Calculated properties

InCuGa2O4 (P-6m2)
functional: PET-OMAD-S (machine-learned potential)
conventional cell volume: 94.77 Å³
number of formula units Z: 1
volume per atom: 11.85 Å³

monoclinic ZrHfMoSi6 (#3)
functional: MACE-MPA-0 (machine-learned potential)
conventional cell volume (9 atoms): 137.9 Å³

ThPaSb (P4/nmm)
functional: DFT-PBE
conventional cell volume (Z = 2): 171.7 Å³

trigonal BaLi2S2 (#164)
functional: DFT-PBE
conventional cell volume: 114.0 Å³
number of formula units Z: 1
volume per atom: 22.80 Å³

tetragonal CuAg (#141)
functional: r2SCAN+SOC
conventional cell volume: 115.4 Å³
number of atoms in the cell: 8

monoclinic Bi3Sb2Cl15 (#9)
functional: r2SCAN+rVV10
conventional cell volume (80 atoms): 2106 Å³

alpha-Bi2O2(SeO3) (#39)
functional: PBE0
conventional cell volume (64 atoms): 1055 Å³

trigonal KLiNb2Se4 (#164)
functional: SevenNet-0 (machine-learned potential)
conventional cell volume: 167.0 Å³
number of formula units Z: 1

monoclinic C6H21AlN3P (#9)
functional: HSE06+D3(BJ)
conventional cell volume (Z = 4): 1139 Å³

orthorhombic KCN (#44)
functional: DFT (r2SCAN)
conventional cell volume: 135.9 Å³
number of formula units Z: 2

hexagonal Gd3Ni13B2 (#191)
functional: DFT (r2SCAN)
conventional cell volume (Z = 1): 227.5 Å³

monoclinic BaCoFeCmO6 (#8)
functional: r2SCAN+U
conventional cell volume: 234.6 Å³
number of atoms in the cell: 20
volume per atom: 11.73 Å³

Zr8Bi (I4/mmm)
functional: DFT (r2SCAN)
conventional cell volume: 420.3 Å³
number of atoms in the cell: 18

triclinic CoNbF6 (#2)
functional: r2SCAN+U
conventional cell volume: 206.6 Å³
number of atoms in the cell: 16

rhombohedral SnSe (#160)
functional: DFT (r2SCAN)
conventional cell volume (hexagonal axes): 167.2 Å³
number of atoms in the cell: 6

orthorhombic Cs2RbK6P3 (#59)
functional: LAK
conventional cell volume (Z = 2): 780.0 Å³

AlB2-type YB2
functional: BEEF-vdW
conventional cell volume: 36.30 Å³
number of atoms in the cell: 3

orthorhombic Na2ZrO3 (#65)
functional: DFT (LDA)
conventional cell volume: 149.4 Å³
number of atoms in the cell: 12

hexagonal ordered BaAuAs0.5Sb0.5 (#187)
functional: MACE-MPA-0 (machine-learned potential)
conventional cell volume (6 atoms): 179.4 Å³
volume per atom: 29.90 Å³

rock-salt VO (Fm-3m)
functional: HSE06+D3
conventional cell volume: 75.60 Å³
number of atoms in the cell: 8

Ag2Sn (P-1)
functional: HSEsol
conventional cell volume (6 atoms): 115.1 Å³

tetragonal YRu2GeAs (#107)
functional: DFT-PBEsol
remark: doubtful: it relaxed to a cell whose proportions differ from the given one's by over 8%
conventional cell volume: 172.0 Å³
number of atoms in the cell: 10

monoclinic Ba2ThMn2As4 (#12)
functional: DFT (r2SCAN)
conventional cell volume (Z = 2): 495.2 Å³

tetragonal GaAl2N3 (#119)
functional: DFT-PBE
conventional cell volume: 134.3 Å³
number of formula units Z: 2

CdAlBiTe (Pmn21)
functional: DFT (r2SCAN)
conventional cell volume (8 atoms): 267.7 Å³

tetragonal K3InF6 (#87)
functional: hybrid DFT (HSE06)
conventional cell volume: 364.9 Å³
number of formula units Z: 2

tetragonal ordered Cd0.5Hg0.5Se (#115)
functional: rSCAN
conventional cell volume (4 atoms): 117.1 Å³
volume per atom: 29.26 Å³

cubic LiLu4AlSe8 (#216)
functional: DFT-PBEsol
conventional cell volume (Z = 4): 1410 Å³

W2Mo2SeSTe6 (Cm)
functional: rev-vdW-DF2
conventional cell volume: 574.4 Å³
number of atoms in the cell: 24

hexagonal Ge2SiC (#187)
functional: DFT (LDA)
remark: doubtful: it relaxed to a cell whose proportions differ from the given one's by over 8%
conventional cell volume: 77.63 Å³
number of atoms in the cell: 4
volume per atom: 19.41 Å³

AgBiS2 (R3m)
functional: MN15
remark: doubtful: it relaxed to a cell whose proportions differ from the given one's by over 8%
conventional cell volume (hexagonal axes, Z = 3): 300.4 Å³
volume per atom: 25.04 Å³

tetragonal Ni5Pd3 (#139)
functional: DFT-PBE
conventional cell volume: 203.6 Å³
number of formula units Z: 2